DFT results

| formula | symmetry | theory | calculated smallest valence-to-conduction band separation at the same k-point [eV] | calculated band gap with SOC [eV] | calculated lowest direct energy gap with spin–orbit effects [eV] |
|---|---|---|---|---|---|
| sulvanite Cu3NbTe4 | P-43m | HSE06 | 2.01 | 1.40 | 2.00 |